Computed values

Be4Te3O in P-43m by r²SCAN => unit-cell volume (8 atoms) 141.8 Å³
Bi2InMn in I-42d by r²SCAN => unit cell volume 565.1 Å³, number of atoms in the cell 16, volume per atom 35.32 Å³
spinel In2CdO4 by PBEsol => unit cell volume (56 atoms) 781.0 Å³
Sc4Hf4BiAs3 in I4mm by PET-OMAD-S (machine-learned potential) => unit cell volume 490.2 Å³, number of atoms in the cell 24, volume per atom 20.42 Å³
Mo5Co in Cmmm by PBEsol => conventional cell volume (12 atoms) 175.5 Å³, volume per atom 14.63 Å³
antifluorite Li2Se by HSE06 => cell volume V (Z = 4) 213.1 Å³
NiSi in P6_3/mmc by GFN1-xTB (tight binding) => unit-cell volume (Z = 2) 65.91 Å³
Heusler MnRu2Si in Fm-3m by BEEF-vdW => unit cell volume (Z = 4) 208.0 Å³
CsCl-type TlSm by PBEsol => unit-cell volume (Z = 1) 58.13 Å³
Ni4AuGa3 in P4/mmm by SevenNet-l3i5 (machine-learned potential) => conventional cell volume 103.7 Å³, number of formula units Z 1
Pt2PdMgB in P4/mmm by r²SCAN => unit cell volume 72.70 Å³, number of formula units Z 1
YbSrSb in I4/mmm by r²SCAN => cell volume V (Z = 4) 402.2 Å³, volume per atom 33.52 Å³